Calculated properties

| Crystal | Symmetry | System | Method | P-wave modulus M as provided to AMSET [GPa] |
|---|---|---|---|---|
| Cs2AuBi | Cmcm | temperature: 600, carriers: electrons, doping: 19 | strained cells' stresses (r²SCAN+rVV10) | 20 |